Calculated properties

| Formula | Space group | Method | Result |
|---|---|---|---|
| GaTi2 | Cmcm | PBEsol | unit-cell volume (12 atoms) 189.0 Å³ |
| Hf2Mo | Cmcm | HSEsol+SOC | unit cell volume 232.3 Å³; number of atoms in the cell 12 |